Simulation summary

When Mg2CdTe3 (Cc) is calculated with HSE06, the theoretical minimum direct band gap is 2.70 eV.
When monoclinic Ca₃SrBa₂Te₆ (C2/m) is calculated with HSE06, the theoretical minimum direct band gap is 2.39 eV, the theoretical E_g^SOC is 1.92 eV and the theoretical min. direct gap (incl. SOC) is 2.12 eV.
When YbYCl6 (C2) is calculated with r2SCAN+rVV10, the theoretical minimum direct band gap is 0.80 eV and the theoretical E_g^SOC is 0.64 eV.
When monoclinic CrH₂F₂ (C2/m) is calculated with HSE06, the theoretical minimum direct band gap is 4.73 eV.
When rhombohedral Sr₆YScB₆O₁₈ (R3̄) is calculated with HSE06, the theoretical minimum direct band gap is 6.61 eV and the theoretical E_g^SOC is 6.55 eV.
When c-Zr₃N₄ (geometry optimized with r2SCAN) is calculated with G0W0 from HSE06, the theoretical minimum direct band gap is 1.69 eV. Experimentally, it has a band gap of 1.6 eV (cubic (c-Zr3N4)).
We ran HSE06 on CsTl2AsCl6 (R-3) and found that its theoretical minimum direct band gap is 4.41 eV, its theoretical E_g^SOC is 4.06 eV and its theoretical min. direct gap (incl. SOC) is 4.25 eV.
We ran HSE06 on tetragonal BiBa₄AsO (I4mm) and found that its theoretical minimum direct band gap is 1.12 eV.